Calculated properties

Na₂ZnPo₂ (Ibam)
functional: r2SCAN+rVV10
cell volume per atom: 30 Å3/atom

TiPtAu₇ (Imm2)
functional: GGA-PBEsol
remark: doubtful: it relaxed to a cell whose proportions differ from the given one's by over 8%
cell volume per atom: 17 Å3/atom

Cs₂K₂PdPtC₄ (P4₁2₁2)
functional: r²SCAN
cell volume per atom: 26 Å3/atom

IrO(NO₃)₂ (P4₁)
functional: r2SCAN+rVV10
cell volume per atom: 13 Å3/atom

Cs₂RbCa₂F₇ (I4/mmm)
functional: r2SCAN+rVV10
cell volume per atom: 19 Å3/atom

Sb2S2Te (R-3m), -0.75% biaxial strain in the (0001) plane
functional: PBEsol+D3
cell volume per atom: 25 Å3/atom

Ca₄Cu₄SbAs₃ (I4mm), at 20 GPa
functional: r2SCAN+D4
cell volume per atom: 17 Å3/atom

BaCu₂O₃ (Cmmm)
functional: HSE
cell volume per atom: 15 Å3/atom